Computed values

Crystal  Space group  Method  Result
LiAg3 intermetallic  I4/mmm, No. 139  DFT (LDA)  unit-cell volume 122.7 Å³; number of formula units Z 2
CdTi(SO4)3  R3c, No. 161  DFT (r2SCAN)  unit-cell volume (hexagonal axes, Z = 6) 1412 Å³
hafnium niobium nitride (Hf3NbN4)  R-3m, No. 166  DFT (PBE)  unit-cell volume (hexagonal axes) 275.8 Å³; number of formula units Z 3
MoCo3 intermetallic  Pm-3m, No. 221  PET-OMat-S (machine-learned potential)  unit-cell volume (Z = 1) 45.93 Å³; volume per atom 11.48 Å³
palladium hafnium telluride (PdHf2Te4)  P3m1, No. 156  r2SCAN+rVV10  unit-cell volume (7 atoms) 199.0 Å³; volume per atom 28.43 Å³
B20 CoSi  P213  PET-MAD-S 1.6 (machine-learned potential)  unit-cell volume (Z = 4) 83.93 Å³; volume per atom 10.49 Å³
KNi2Se2  I4/mmm  DFT (PBEsol)  unit-cell volume (10 atoms) 192.0 Å³
palladium tin oxide (PdSn2O6)  P4_2/mnm, No. 136  DFT (r2SCAN)  unit-cell volume (18 atoms) 209.0 Å³
Cs2TlBr3  C2/m  DFT (PBE)  unit-cell volume 1109 Å³; number of atoms in the cell 24
body-centered cubic Au  -  r2SCAN-L  unit-cell volume 36.23 Å³; number of atoms in the cell 2
ordered CdSe0.5Te0.5  P-4m2, No. 115  DFT (PBEsol)  unit-cell volume (4 atoms) 124.6 Å³
titanium niobium nitride (TiNbN2)  R-3m, No. 166  DFT (PBEsol)  unit-cell volume (hexagonal axes, Z = 3) 118.8 Å³; volume per atom 9.901 Å³
InZnBi intermetallic  Cm, No. 8  PET-OMAD-S (machine-learned potential)  unit-cell volume 296.7 Å³; number of formula units Z 4
VTaCSi  R3m, No. 160  MACE-MPA-0 (machine-learned potential)  unit-cell volume (hexagonal axes, 12 atoms) 156.1 Å³
MoO3  P63  DFT (LDA)  unit-cell volume 93.38 Å³; number of formula units Z 2
SiGe3O8  Immm, No. 71  DFT (PBEsol)  unit-cell volume 216.8 Å³; number of formula units Z 2